When the (010) surface of Li2TiTeO6 (Pnn2) is calculated with r2SCAN+rVV10, the surface ionisation potential from a semi-local functional is 8.01 eV and the surface χ (semilocal DFT) is 5.01 eV.

When the Ga2Sr3O5I2(001) surface (No. 139) is calculated with r2SCAN+rVV10, the surface ionisation potential from a semi-local functional is 6.58 eV and the surface χ (semilocal DFT) is 4.87 eV.

When the defect chalcopyrite Ga2HgSe4(100) surface is calculated with r2SCAN+rVV10, the surface ionisation potential from a semi-local functional is 6.45 eV and the surface χ (semilocal DFT) is 5.15 eV.

We ran r2SCAN+rVV10 on the SnGeO3(0001) surface (No. 148) and found that its surface ionisation potential from a semi-local functional is 5.06 eV and its surface χ (semilocal DFT) is 2.62 eV.

We ran r2SCAN+rVV10 on the UO2F2(0001) surface (No. 166) and found that its surface ionisation potential from a semi-local functional is 9.20 eV and its surface χ (semilocal DFT) is 6.38 eV.

When the (001) surface of UTeO6 (P21/c) is calculated with r2SCAN+rVV10, the surface ionisation potential from a semi-local functional is 8.86 eV and the surface χ (semilocal DFT) is 6.82 eV.

We ran r2SCAN+rVV10 on the ZnCl2(101) surface (No. 122) and found that its surface ionisation potential from a semi-local functional is 8.89 eV and its surface χ (semilocal DFT) is 4.38 eV.

We ran r2SCAN+rVV10 on the (001) surface of Ba4Bi2O (I4/mmm) (atoms: as cut) and found that its surface ionisation potential from a semi-local functional is 2.83 eV and its surface χ (semilocal DFT) is 1.98 eV.

When the TaUO5F(100) surface (No. 2) is calculated with DFT (r2SCAN), the surface ionisation potential from a semi-local functional is 9.13 eV and the surface χ (semilocal DFT) is 6.83 eV.

When the Tl3ICl2(110) surface (No. 123) is calculated with r2SCAN+rVV10, the surface ionisation potential from a semi-local functional is 5.64 eV and the surface χ (semilocal DFT) is 3.55 eV.

We ran r2SCAN+rVV10 on the PdLi2Cl6(101) surface (No. 58) and found that its surface ionisation potential from a semi-local functional is 7.83 eV and its surface χ (semilocal DFT) is 6.08 eV.

When the TlRbO2(11-20) surface (No. 194) is calculated with r2SCAN+rVV10, the surface ionisation potential from a semi-local functional is 4.29 eV and the surface χ (semilocal DFT) is 2.95 eV.

We ran r2SCAN+rVV10 on the Pb2CsCl9(0001) surface (No. 194) and found that its surface ionisation potential from a semi-local functional is 8.34 eV and its surface χ (semilocal DFT) is 6.97 eV.

When the NaCsO(001) surface (No. 129) is calculated with r2SCAN+rVV10, the surface ionisation potential from a semi-local functional is 1.63 eV and the surface χ (semilocal DFT) is -1.38 eV.

We ran r2SCAN+rVV10 on the InZnIO6(110) surface (No. 102) (against: SiC) and found that its surface ionisation potential from a semi-local functional is 8.52 eV and its surface χ (semilocal DFT) is 7.24 eV.

We ran r2SCAN+rVV10 on the (0001) surface of InGaS3 (P-3m1) and found that its surface ionisation potential from a semi-local functional is 5.47 eV and its surface χ (semilocal DFT) is 4.31 eV.

We ran r2SCAN+rVV10 on the VPbO3Cl(001) surface (No. 62) and found that its surface ionisation potential from a semi-local functional is 7.70 eV and its surface χ (semilocal DFT) is 5.41 eV.

When the (001) surface of HfS2Cl2 (P-1) is calculated with r2SCAN+rVV10, the surface ionisation potential from a semi-local functional is 6.27 eV and the surface χ (semilocal DFT) is 4.31 eV.